At the r2SCAN meta-GGA level, YCo12B6 (R-3m) shows a compliances at 0 K (S11 + S12) of 2.35 1/TPa, a compliances at 0 K (S13) of -0.80 1/TPa and a compliances at 0 K (S33) of 3.16 1/TPa. According to r2SCAN meta-GGA, L10 MnIr (P4/mmm) has a compliances at 0 K (S11 + S12) of 3.05 1/TPa, a compliances at 0 K (S13) of -1.55 1/TPa and a compliances at 0 K (S33) of 4.70 1/TPa.